First-principles data

CaZn3Al4 (P4/mmm) by r2SCAN -> lightness (L*) 82, redness (a*) -5, b* value -3, chroma in the CIE L*a*b* colour space 6
Sr2Ni2In3 (C2/m) by r2SCAN -> lightness (L*) 77, redness (a*) 0.00, b* value 3, chroma in the CIE L*a*b* colour space 3
Zr5Co2Rh (I4/mcm) by r2SCAN -> lightness (L*) 81, redness (a*) 0.00, b* value 3, chroma in the CIE L*a*b* colour space 3
SrPdCuSbAs (P4/nmm) by r2SCAN -> lightness (L*) 63, redness (a*) 22, b* value 4, chroma in the CIE L*a*b* colour space 23
Sc3ZrZn2 (P4/mmm) by r2SCAN -> lightness (L*) 76, redness (a*) 0.00, b* value 2, chroma in the CIE L*a*b* colour space 2
FePd4Au3 (P4/mmm) by r2SCAN -> lightness (L*) 82, redness (a*) 3, b* value 5, chroma in the CIE L*a*b* colour space 6
YbAuSi (Imm2) by r2SCAN -> lightness (L*) 72, redness (a*) -2, b* value 1, chroma in the CIE L*a*b* colour space 2
BaCa2Mg2 (P4/mbm) by r2SCAN -> lightness (L*) 81, redness (a*) -1, b* value 8, chroma in the CIE L*a*b* colour space 8
Ti3Rh4Ga (Pmma) by r2SCAN -> lightness (L*) 74, redness (a*) 0.00, b* value -4, chroma in the CIE L*a*b* colour space 4
Ti3Mn2Ga (P4/mmm) by r2SCAN -> lightness (L*) 82, redness (a*) -2, b* value 0.00, chroma in the CIE L*a*b* colour space 2
La15Mg4In (P4/mmm) by r2SCAN -> lightness (L*) 88, redness (a*) -2, b* value 5, chroma in the CIE L*a*b* colour space 5
La2HfPt3Ge4 (P-4m2) by r2SCAN -> lightness (L*) 75, redness (a*) 1, b* value 1, chroma in the CIE L*a*b* colour space 2
ScRh5Ga4 (P4/mmm) by r2SCAN -> lightness (L*) 74, redness (a*) 0.00, b* value 2, chroma in the CIE L*a*b* colour space 2
rock-salt ZrP by r2SCAN -> lightness (L*) 66, redness (a*) 2, b* value -6, chroma in the CIE L*a*b* colour space 6
LaZn4Ga2 (Cmmm) by r2SCAN -> lightness (L*) 83, redness (a*) 2, b* value 0.00, chroma in the CIE L*a*b* colour space 2
La2Sc2Pt2O (I4/mmm) by r2SCAN -> lightness (L*) 77, redness (a*) -7, b* value 17, chroma in the CIE L*a*b* colour space 18